Calculated properties

KGa3Ge (I4mm)
functional: r2SCAN+rVV10
volume per atom: 21.3 Å³/atom

Ca2 Cu1 Mg2 (No. 36)
functional: r²SCAN
ε″ (interband, 0.5 eV): 121
ε″ (interband, 0.75 eV): 77
ε″ (interband, 1 eV): 42
ε″ (interband, 1.25 eV): 25
ε″ (interband, 1.5 eV): 16
ε″ (interband, 2 eV): 8.8

NH4NO3 phase II
functional: r2SCAN with spin–orbit coupling
r2SCAN-calculated gap including spin-orbit effects: 3.69 eV

TiTaWCo (F-43m)
functional: r²SCAN
bulk modulus B0: 219 GPa

BeO (I4/m)
functional: r2SCAN shifted to the HSE06 gap
direct absorption onset at α = 1 μm⁻¹: 8.44 eV
calculated offset of the absorption onset above the band gap: 0.05 eV
direct absorption onset at α = 10 μm⁻¹: 9.15 eV
direct optical absorption coefficient α at λ = 589 nm: 0.00 per μm
ideal solar conversion efficiency of a 0.5 micron thick PV cell without phonon-assisted absorption: 0.0 %

La2NpS5 (Pnma)
functional: r²SCAN
convex hull distance ΔE_hull: 0.0 meV atom⁻¹
cohesion energy: 5.71 eV/atom
density: 5.95 g/cm3
DFT+SOC formation energy: -2.332 eV/atom

YAuTe2 (Amm2)
functional: r2SCAN+rVV10
Vzz at the Y nucleus: 4.05 ×10²¹ V/m²
EFG asymmetry (Y): 0.09

Ga1 I4 In2 Na1 (No. 10), +1.5% strain along the [001] axis, no transverse cell relaxation
functional: WC
calculated band gap Eg: 1.31 eV

Ag1 Cr3 O9 (No. 20)
functional: r2SCAN+U
orbital-resolved DOS at EF for Ag 4d (eV⁻¹ per Ag atom): 0.11
orbital-resolved DOS at EF for Cr 3d (eV⁻¹ per Cr atom): 0.42
orbital-resolved DOS at EF for O 2p (eV⁻¹ per O atom): 0.10

Ga(010) on RhSi(110) (FeSi structure)
functional: r2SCAN+rVV10
interface separation energy: 2.08 J/m^2
Wad (capped at 2γ_metal): 2.08 J/m^2
contact angle: 55 degrees
equilibrium interfacial distance d0: 1.48 Å

C12H10FN3O (No. 4)
functional: r2SCAN+rVV10
mean Bader basin volume V_Bader of C: 10.7 Å^3
mean Bader basin volume V_Bader of H: 5.9 Å^3
mean Bader basin volume V_Bader of O: 14.9 Å^3
mean Bader basin volume V_Bader of N: 10.5 Å^3
mean Bader basin volume V_Bader of F: 15.9 Å^3

F6 Ni2 Rb1 (No. 227)
functional: r2SCAN+U
EFG asymmetry (F): 0.33

Cl6 Co1 Na1 Pu1 (No. 163)
functional: r2SCAN+U
⟨q_Bader⟩(Na): 0.90 e
⟨q_Bader⟩(Co): 1.29 e
⟨q_Bader⟩(Pu): 2.08 e
⟨q_Bader⟩(Cl): -0.71 e

Rb2 Se3 Te2 (No. 12)
functional: r2SCAN+rVV10
position of the reflectivity dip: 390 nm
reflectivity at the dip: 15 %

Ca2TeO5 (C2/c), at 300 K
functional: r²SCAN
ω at 50% κph accumulation: 68 cm^-1
ω at 90% κph accumulation: 242 cm^-1

Al2 Mg1 N6 Ta2 W1 (No. 63)
functional: DD-RSH-CAM with spin-orbit coupling
calculated DD-RSH-CAM minimum direct gap minus fundamental gap: 0.67 eV